Computed values

Crystal & Symmetry & Theory & Unit cell volume (Z = 4) [Å³] \\
\hline
PtNa$_2$I$_6$ & No. 225 & r2SCAN & 1381 \\